First-principles data

Compound	Symmetry	System	Method	Remark	Result
Nb2MnPt3	Cmmm	-	r²SCAN	-	total DOS at the Fermi energy calculated with SOC 0.58 per eV per atom; cohesive energy with SOC 5.84 eV atom⁻¹
In6GaN2As5	#160	-	PET-OMAD-S (machine-learned potential)	without LO-TO splitting	highest-frequency Γ mode without LO–TO splitting 512 1/cm
B2 TiCo	#221	applied [001]–[110] shear of +2.25%	GGA-PBEsol	without LO-TO splitting	highest-frequency Γ mode without LO–TO splitting 240 1/cm
beta-Ga2O3	#12	gallium-site tantalum, Wyckoff site 4i, x = 0.34, y = 0, z = 0.19	r2SCAN with HSE06 band edges	further charges may be stable	(+/2+) thermodynamic transition level above the valence band edge 3.27 eV; (+/2+) thermodynamic transition level below the conduction band edge 0.91 eV